Calculated properties

r²SCAN+rVV10 run on C4H12N2O8P2Zn2 [P-1, no. 2] finished: modulus of elasticity in shear = 20.3 GPa, Young's modulus of elasticity = 51.1 GPa, Poisson ratio (ν) = 0.26, crystallographic density Dx = 2.63 g/cc, modulus of hydrostatic compression = 31.0 GPa, universal anisotropy index A^U = 1.3
r²SCAN+rVV10 with HSE06 band edges run on 1T-PtS2, Mn_{Pt} finished: acceptor ionization energy (0/-) = 0.90 eV, (0/-) acceptor level below the conduction band = 0.32 eV
HSE06 run on Ba1 In2 Sb2 [R-3m, no. 166] finished: bandgap calculated with spin–orbit coupling (SOC) = 0.14 eV
r²SCAN+rVV10 run on LiYF4(112) covered by Pt(111) (remark: this method failed a lab check: a work of adhesion's change between two substrates) finished: separation work = 0.49 J m⁻², work of adhesion Wad (at most 2γ_metal) = 0.49 J m⁻², Young contact angle θY = 140 deg
r2SCAN run on PrAu2Ga2 [P4/nmm] finished: volume per atom = 20.4 Å³/atom
HSE06 run on Al2 As10 Au3 Ga1 Li10 Zn4 [C222, no. 21] finished: calculated min. direct gap = 0.97 eV, crystallographic density Dx = 5.62 g/cc, signed distance to the hull of all other phases (positive above) = 28 meV/atom
r2SCAN run on As1 Sc3 Te1 [P21/m, no. 11] finished: volume per atom = 22.7 Å³/atom
r²SCAN+rVV10 run on Ge5 Te3 [C2/m, no. 12] finished: volume per atom = 29.2 Å³/atom
r2SCAN run on In1 Rh4 S8 [F-43m, no. 216] finished: ωp = 1.37 eV, root mean square (RMS) electron velocity on the Fermi surface = 1.37 ×10⁵ m/s, ρλ = 39.0 ×10⁻¹⁶ Ω m²
PBEsol run on Ag1 Al3 Ti4 [I4/mmm, no. 139] finished: compression modulus = 124 GPa
HSE06 run on Ti4MnSe8 [R-3m], Sb substituting for Se (3-fold site), 1 in 16 finished: net spin magnetisation per cell = 10.56 μ_B, maximum atom-resolved spin moment = 4.431 μ_B
PBEsol run on Br1 C4 I1 K2 N4 [C2/m, no. 12] (remark: doubtful) finished: directionally averaged hole effective mass (harmonic mean) = 1.741 m₀